DFT results

crystal	space group	theory	remark	result
AgCNS	R3m	HSE06 hybrid DFT	-	cell volume (hexagonal axes) 282.3 Å³; number of formula units Z 3
Ba2HfSi2O8	P4bm	r2SCAN meta-GGA	-	cell volume (Z = 2) 394.2 Å³
BeFe2O4	Fd-3m	r2SCAN+U	-	cell volume (Z = 8) 524.2 Å³; volume per atom 9.360 Å³
Sc4Al3Si	Pmm2	r2SCAN meta-GGA	-	cell volume (Z = 1) 163.4 Å³
Al (aluminium)	-	DFT (PBE)	-	cell volume 66.21 Å³; number of atoms in the cell 4; volume per atom 16.55 Å³
HBO2	P21	r2SCAN meta-GGA	-	cell volume (16 atoms) 111.5 Å³
Zn2VN3	Cmc21	r2SCAN meta-GGA	-	cell volume (Z = 4) 275.0 Å³; volume per atom 11.46 Å³
Ga3AlSb4	P-43m	r2SCAN+rVV10	-	cell volume 229.1 Å³; number of formula units Z 1
Zn4V2O9	P21	HSE06 hybrid DFT	-	cell volume (60 atoms) 732.0 Å³
L10 FePt	P4/mmm	SevenNet-0 (machine-learned potential)	-	cell volume (2 atoms) 28.10 Å³
Sc3Co2Ni	P4/mmm	r2SCAN meta-GGA	-	cell volume 93.35 Å³; number of atoms in the cell 6
Li2O2	P-6m2	r2SCAN meta-GGA	-	cell volume 32.68 Å³; number of formula units Z 1
Sc3Al2InN6	P31m	PET-OMat-S (machine-learned potential)	-	cell volume (Z = 1) 160.0 Å³
K4SrNp3O12	Im-3m	r2SCAN+U	-	cell volume 644.8 Å³; number of atoms in the cell 40
Nb3Ru4Cu	I4/mmm	TM	-	cell volume 238.9 Å³; number of formula units Z 2
Cs2ZrS2Cl2	I4/mmm	r2SCAN meta-GGA	-	cell volume 446.9 Å³; number of atoms in the cell 14
half-Heusler ZrCoSb	-	vdW-DF2	-	cell volume (Z = 4) 244.4 Å³
CsRbZnTe	I-4m2	DFT (PBEsol)	doubtful: two programs disagree under PBEsol	cell volume (8 atoms) 318.7 Å³
ordered Cs0.5Li2.5Bi	P3m1	optB88-vdW	-	cell volume (8 atoms) 230.2 Å³
Nb6AlTe	Pm-3	r2SCAN meta-GGA	-	cell volume 143.0 Å³; number of formula units Z 1
Ti4SSe6Te	P3m1	PBE+D3(BJ)	-	cell volume 249.7 Å³; number of atoms in the cell 12
TaFeNiRu	Pmmm	r2SCAN meta-GGA	-	cell volume 53.24 Å³; number of formula units Z 1; volume per atom 13.31 Å³
ordered K0.25Na1.75Se	P-43m	DFT (PBEsol)	-	cell volume (12 atoms) 327.5 Å³
KThF5	P212121	r2SCAN meta-GGA	-	cell volume (28 atoms) 408.8 Å³
WRuCu	I4mm	PET-OMat-S (machine-learned potential)	-	cell volume (Z = 2) 83.99 Å³
CdSnSbP	I212121	r2SCAN meta-GGA	-	cell volume (Z = 4) 478.9 Å³
TaNbV	Imma	DFT-LDA	-	cell volume (12 atoms) 191.2 Å³; volume per atom 15.93 Å³
BaNd2MnS5	I4/mcm	DFT (PBE)	-	cell volume (Z = 4) 855.4 Å³
RaBaNb2O7	Cmc21	r2SCAN meta-GGA	-	cell volume 672.8 Å³; number of formula units Z 4
WSi	Pnma	r2SCAN meta-GGA	-	cell volume 120.0 Å³; number of formula units Z 4; volume per atom 15.00 Å³
Fe2VGe	Fm-3m	r2SCAN meta-GGA	-	cell volume 190.1 Å³; number of atoms in the cell 16
FeAsP	P41212	DFT (PBE)	-	cell volume (Z = 8) 387.6 Å³